{"compound": "rhombohedral NaLuTe2", "space_group": "R-3m", "method": "LDA", "cell volume (hexagonal axes) [Å³]": 339.8, "number of formula units Z": 3}
{"compound": "rhombohedral Na2VNO6", "space_group": "R32", "method": "PET-OMat-S+D3(BJ) (machine-learned potential)", "unit cell volume (hexagonal axes, 30 atoms) [Å³]": 415.5}
{"compound": "tetragonal Co3Pd3Sb2", "space_group": "P4mm", "method": "LDA", "unit cell volume (8 atoms) [Å³]": 109.7}
{"compound": "Ba18Dy7Ga5O36", "space_group": "P321", "method": "HSE06", "cell volume (Z = 1) [Å³]": 1088, "volume per atom [Å³]": 16.48}
{"compound": "Ag3CmS3", "space_group": "R-3", "method": "r2SCAN", "cell volume V (hexagonal axes) [Å³]": 926.9, "number of atoms in the cell": 42}
{"compound": "cubic Sn3CdS4", "space_group": "P-43m", "method": "LDA", "volume of the unit cell (Z = 1) [Å³]": 238.4}
{"compound": "Sm(OH)F2·H2O", "space_group": "Amm2", "method": "vdW-DF-cx", "unit cell volume (Z = 2) [Å³]": 158.7}
{"compound": "orthorhombic CeNi4Si", "space_group": "Cmmm", "method": "MACE-MPA-0 (machine-learned potential)", "cell volume [Å³]": 165.5, "number of atoms in the cell": 12, "volume per atom [Å³]": 13.79}